{"compound": "Sr₂Pd₂Au₁₅", "space_group": "R3̄m, No. 166", "method": "r2SCAN meta-GGA", "Drude plasma frequency [eV]": 5.26, "rms band velocity at the Fermi level [×10⁵ m/s]": 8.59, "ρλ [×10⁻¹⁶ Ω m²]": 15.9, "smallest intraband plasma frequency [eV]": 4.78, "largest principal value of ωp [eV]": 6.10, "ρ0λ along the best axis [×10⁻¹⁶ Ω m²]": 12.0}
{"compound": "Sn₃O₄", "space_group": "P4₂/mbc, No. 135", "method": "r2SCAN meta-GGA", "static dielectric constant ε0": 13}
{"compound": "K₄Nd₃TbSe₈", "space_group": "R3̄m, No. 166", "method": "r2SCAN+rVV10", "energy spacing of the two uppermost valence bands [eV]": 0.00}
{"compound": "KAu8Ga14", "space_group": "I4/mmm", "method": "r2SCAN+rVV10", "crystal density [g cm⁻³]": 9.68, "E_hull (compound itself excluded from the hull) [meV per atom]": 13, "cohesive energy per atom [eV/atom]": 3.44, "N(EF) [per eV per atom]": 0.30}
{"compound": "C₈H₁₁Cl₂N₃O₄", "space_group": "P1̄, No. 2", "method": "r2SCAN+rVV10", "H–N nearest-neighbor distance [angstrom]": 1.02, "C–H nearest-neighbor distance [angstrom]": 1.08, "C–O nearest-neighbor distance [angstrom]": 1.25, "C–N nearest-neighbor distance [angstrom]": 1.32, "C–Cl nearest-neighbor distance [angstrom]": 1.78}
{"compound": "Tl₄SiS₄", "space_group": "Cc, No. 9", "system": "silicon-site vacancy", "method": "r2SCAN+rVV10 with HSE06 band edges", "remark": "further charges may be stable", "(0/+2) level relative to the valence band maximum [eV]": 0.73, "(0/+2) level's depth below the conduction band minimum [eV]": 1.72, "(-2/0) level relative to the valence band maximum [eV]": 1.09, "(-2/0) level's depth below the conduction band minimum [eV]": 1.36, "(-4/-2) level relative to the valence band maximum [eV]": 1.55, "(-4/-2) level's depth below the conduction band minimum [eV]": 0.89}
{"compound": "AlTaO₄", "space_group": "P2₁/c, No. 14", "method": "r2SCAN meta-GGA", "distance to the convex hull [meV per atom]": 64, "cohesive energy per atom [eV/atom]": 6.96, "crystal density [g cm⁻³]": 7.27, "formation energy with SOC [eV/atom]": -3.142, "lab value": "AlTaO4 (alumotantite, Pbcn): density 7.47 g/cm³"}
{"compound": "LiCaBO₃", "space_group": "Pbca, No. 61", "method": "r2SCAN meta-GGA", "C11 [GPa]": 170, "C12 [GPa]": 50.9, "C13 [GPa]": 50.0, "C22 [GPa]": 221, "C23 [GPa]": 64.9, "C33 [GPa]": 129}
{"compound": "Y₂Cu₅Ga₃", "space_group": "Ibam, No. 72", "method": "r2SCAN meta-GGA", "Drude plasma frequency [eV]": 4.25, "rms band velocity at the Fermi level [×10⁵ m/s]": 4.88, "ρλ [×10⁻¹⁶ Ω m²]": 14.2, "smallest intraband plasma frequency [eV]": 3.97, "largest principal value of ωp [eV]": 4.74, "ρ0λ along the best axis [×10⁻¹⁶ Ω m²]": 11.1}
{"compound": "Ti₃MoIr₂", "space_group": "Cmmm, No. 65", "system": "(100) surface plane, film 4.4 angstroms in thickness", "method": "GGA-PBEsol", "calculated electronic band gap [eV]": 0.0}
{"compound": "Ba₂Pb", "space_group": "Pnma, No. 62", "method": "r2SCAN + spin-orbit coupling", "remark": "The undoped crystal's own electrons and holes change the coefficient by 10 μV/K or more up to 10¹⁸ per cm³ at 300 K, up to 10¹⁹ at 600 K and up to 10²⁰ at 900 K, and the second set's often at heavier doping and lower temperature too. Those values, of which some even have their sign reversed, hang on the gap, and on giving electrons and holes the same relaxation time. r2SCAN usually makes a gap too narrow", "relaxation-time-normalized electrical conductivity of the undoped crystal parallel to the c axis at 300 K [×10¹⁸ per Ω m s]": 0.018, "relaxation-time-normalized electrical conductivity of the undoped crystal parallel to the c axis at 600 K [×10¹⁸ per Ω m s]": 0.29, "relaxation-time-normalized electrical conductivity of the undoped crystal parallel to the c axis at 900 K [×10¹⁸ per Ω m s]": 1.1}
{"compound": "Hf₃ZnIn₂", "space_group": "P4/mmm, No. 123", "method": "r2SCAN meta-GGA", "calculated electronic band gap [eV]": 0.0}
{"compound": "LaIn₀.₈₇₅Sc₀.₁₂₅O₃", "space_group": "Pnma, No. 62", "system": "chemically disordered alloy", "method": "HSE06 hybrid DFT", "calculated electronic band gap [eV]": 4.7}
{"compound": "alpha-GeTe", "space_group": "R3m, No. 160", "system": "boron atom occupying a tellurium lattice site, Δμ at the growth limit of lowest defect ΔHf", "method": "r2SCAN+rVV10 with HSE06 band edges", "defect formation energy with EF halfway between the VBM and CBM [eV]": 2.05}
{"compound": "Ti₅Ru", "space_group": "Cmmm, No. 65", "method": "HSE06 hybrid DFT", "frequency of the lowest Γ-point optical mode (negative values denote imaginary frequencies) [1/cm]": 118.2}
{"compound": "DyNi₄Au", "space_group": "F4̄3m, No. 216", "method": "r2SCAN meta-GGA", "modulus of rigidity (G) [GPa]": 72.5, "Young's modulus E [GPa]": 189, "transverse contraction ratio": 0.31, "crystal density [g cm⁻³]": 12, "incompressibility K [GPa]": 163, "elastic anisotropy (universal index)": 0.05}